First-principles data

We ran AMSET without the carriers' screening of phonons (r2SCAN's bands fitted to HSE06's, with spin-orbit coupling) on MgHgSi₂As₄ (space group I-4) and found that its polar optical phonon (POP) fraction of intrinsic hole scattering at 300 K is 97 %, its thermoelectric power factor (PF) anisotropy ratio, best/worst axis, with hole doping optimized for the best axis (AMSET, T = 300 K) is 1.1, its p-type PF_max (AMSET, best axis, 300 K) is 15.8 μW/(cm K²), its hole conductivity σ_p from AMSET (10¹⁹ holes/cm³, 300 K) is 111 S/cm and its μ_h (p = 10¹⁹ cm⁻³, 300 K, AMSET) is 69 cm²/Vs.